At the r2SCAN+rVV10 level, strontium tin selenide (Sr2SnSe5) [P21212, no. 18] shows a total magnetic moment per formula unit of 0.00 μB.
According to r2SCAN, intermetallic YCu4Al [Cmmm, no. 65] has a magnetic moment of 0.00 μB per formula unit.
According to PBEsol, barium thorium titanium oxide (Ba4ThTi3O12) [R3m, no. 160] has a magnetic moment per formula unit of 0.00 μB.
According to PBE, strontium zirconium ruthenium oxide (Sr3Zr2RuO9) [P-3m1, no. 164] (remark: another spin order may be lower) has a total magnetic moment per formula unit of 2.00 μB.